DFT results

[HSE06] Sm2PrRb3Te6 [C2/m] (remark: 4f levels left out): calculated least direct gap = 2.48 eV